Computed values

r2SCAN+D3(BJ)-ATM run on GaAlNa2Te4 (I-42m) finished: CBM effective mass = 0.27 m₀
rev-vdW-DF2 run on SnTl2F2Br4 (C2/m) finished: V/N = 27.7 Å³/atom
r2SCAN run on Al8Ga3 (C2/m) finished: interband imaginary permittivity ε″ at 0.5 eV = 234, interband imaginary permittivity ε″ at 0.75 eV = 77, interband imaginary permittivity ε″ at 1 eV = 35, interband imaginary permittivity ε″ at 1.25 eV = 28, interband imaginary permittivity ε″ at 1.5 eV = 46, interband imaginary permittivity ε″ at 2 eV = 26
r2SCAN run on Pd8Sb2Se (C2/m) finished: interband imaginary permittivity ε″ at 0.5 eV = 74, interband imaginary permittivity ε″ at 0.75 eV = 54, interband imaginary permittivity ε″ at 1 eV = 37, interband imaginary permittivity ε″ at 1.25 eV = 26, interband imaginary permittivity ε″ at 1.5 eV = 21, interband imaginary permittivity ε″ at 2 eV = 14
r2SCAN run on BiCaNa2F8 (Pmmm) finished: nearest-neighbour Bi–F distance = 2.19 Å, nearest-neighbour Na–F distance = 2.26 Å, nearest-neighbour Ca–F distance = 2.33 Å
PBEsol run on Ta6V2HfC6 (Immm), -3.6% biaxial strain in (010), no Poisson relaxation finished: electronic density of states near the Fermi level (within about 0.4 eV) = 0.439 states/eV per atom, elastic strain energy = 69.25 meV/atom, mean in-plane stress (negative in compression) = -27.22 GPa
r2SCAN run on ZrBa2O4 (Pbam) (remark: has imaginary modes) finished: optical permittivity ε_opt = 4.12, refractive index = 2.03, optical anisotropy Δn = 0.069, electronic zero-frequency reflectivity R(0) = 0.116, α_e = 14.5 Å³ per formula unit, maximum polar-mode LO frequency ω_LO = 597 1/cm
r2SCAN+rVV10 run on BiCdBr (Cm) finished: theoretical VBM–CBM gap = 0.68 eV